[r²SCAN+U] Cs4Pb3PuBr12 (cesium lead plutonium bromide) (C2/m, monoclinic): average QTAIM atomic volume of Cs = 44.1 Å^3, average QTAIM atomic volume of Pb = 25.1 Å^3, average QTAIM atomic volume of Pu = 24.4 Å^3, average QTAIM atomic volume of Br = 44.8 Å^3
[r2SCAN meta-GGA] Au5Sb3 (P4/mmm): average QTAIM atomic volume of Au = 21.8 Å^3, average QTAIM atomic volume of Sb = 22.7 Å^3
[r²SCAN+rVV10] La6SbAs2Se3 (C2/m): average QTAIM atomic volume of La = 23.5 Å^3, average QTAIM atomic volume of Sb = 41.0 Å^3, average QTAIM atomic volume of As = 35.5 Å^3, average QTAIM atomic volume of Se = 34.3 Å^3
[r2SCAN meta-GGA] Ba-Pt-Zn compound Ba2Pt3Zn5 (Ibam, orthorhombic): average QTAIM atomic volume of Ba = 24.6 Å^3, average QTAIM atomic volume of Pt = 26.6 Å^3, average QTAIM atomic volume of Zn = 16.3 Å^3